Simulation summary

According to HSE06+SOC, free holes in tellurium(IV) oxide (P-1) has a Seebeck coefficient at 300 K (doping 1e+18 per cm³) of 716 μV/K, a Seebeck coefficient at 300 K (doping 1e+19 per cm³) of 518 μV/K, a Seebeck coefficient at 300 K (doping 1e+20 per cm³) of 322 μV/K and a Seebeck coefficient at 300 K (doping 1e+21 per cm³) of 139 μV/K. At the r2SCAN level, Pd2SrZn2 (I4/mmm) shows a width of hyperbolic range of 0.00 eV and a mean interband ε2 from 800 to 2500 nm of 43. At the r2SCAN level, copper ditelluride (Pa-3) shows a vibrational free energy (50 K) of 16 meV/atom, a vibrational free energy (100 K) of 9 meV/atom, a vibrational free energy (200 K) of -22 meV/atom, a vibrational free energy (298 K) of -64 meV/atom, a vibrational free energy (600 K) of -239 meV/atom and a vibrational free energy (1000 K) of -531 meV/atom. At the r2SCAN level, AsCo4Mn3 (I4/mmm) shows a permittivity at 633 nm (ε1) of 16 and a permittivity at 633 nm (ε2) of 12. At the r²SCAN+U level, GeMgMnO4 (Imma) shows a distance to the next valence band of its spin of 0.00 eV. At the GAM level, O9Sr3Y4 (R3) shows a mean electronic relative permittivity of 3.814, a long-wavelength refractive index (mean over directions) of 1.953 and a birefringence (extraordinary less ordinary index) of 0.016. At the r2SCAN level, ordered ZnGe0.5Si0.5Sb1.5P0.5 (P1) (lattice fixed to that of Zn2GeSiSb3As) shows a calculated smallest direct gap of 0.581 eV. According to r²SCAN+U shifted to the HSE06 gap, AsFrNiO4 (R-3) has a refractive index at 589 nm (across c) of 1.80 and a refractive index at 589 nm (along c) of 1.78. According to LDA, AuCd2AlTe4 (I-42m) (on the lattice of AgCd2AlTe4) has a calculated smallest direct gap of 0.232 eV. According to PET-MAD-S 1.6 (machine-learned potential), a neutral La-on-In antisite in SrLaIn (P63/mmc) (36-atom cell, from the pure elements) has a formation energy of 2.56 eV. According to r2SCAN, Ir2LaP (P6222) has an absorption of a small sphere in water (400 to 700 nm) of 10 μm²/μm³ and an absorption of a small sphere in water (700 to 1350 nm) of 3.2 μm²/μm³. At the PET-OMat-S (machine-learned potential) level, BaPtTeO6 (P312) shows an elastic constant C44 of 35.24 GPa, a Poisson's ratio (Hill average) of 0.315, a longitudinal speed of sound in a polycrystal of 4.729 km/s, a transverse speed of sound in a polycrystal of 2.458 km/s and an elastic Debye temperature of 324.9 K. According to r²SCAN+U, Ba2CuF14MgV2 (C2/c) has a distance to the next valence band of its spin of 0.00 eV and a distance to the valence top of the other spin of 1.64 eV. At the PBEsol+DMFT at 600 K with a fixed double counting, paramagnetic level, Nb6RhW5 (Immm) (double counting: fixed, kelvin: 600) shows a paramagnet's gap by DMFT of 0.0 eV, a mass enhancement by DMFT of 1.04, an electronic heat capacity coefficient γ by DMFT, per formula unit of 15.5 mJ/(mol K²), a paramagnet's largest lasting local moment along one axis by DMFT of 0.00 μB and a largest instantaneous local moment along one axis by DMFT of 1.71 μB. At the HSE06 level, Cs2Cu2Br5 (C2/m) shows a sizes of the largest moments within atomic spheres (Cu) of 0.29 μB. At the r2SCAN level, CaAu2Zn4 (P42/mnm) shows a states at the Fermi level per eV per atom of its element (Ca 3d) of 0.39, a states at the Fermi level per eV per atom of its element (Au 5d) of 0.045 and a states at the Fermi level per eV per atom of its element (Zn 3d) of 0.006.